According to PBE, for the best-conducting or the mean polarisation, BaAcIn₆ (Fm-3m) (wavelength: 633, thickness: 10) has an energy of the lowest plasmon for the best-conducting or the mean polarisation of 10.43 eV.

According to DFT-LDA, an atomically thin sheet of skippenite (Bi₂Se₂Te) (layer number N = 1) has a cleavage energy of 0.29 J/m2.

According to hybrid DFT (HSE06), Cs₂ZnSiO₄ (I-4) has a calculated band gap of 5.77 eV.

At the r2SCAN+rVV10 level, copper(I) tetrachloroaluminate (Pc) shows a formation energy of -1.44 eV/atom.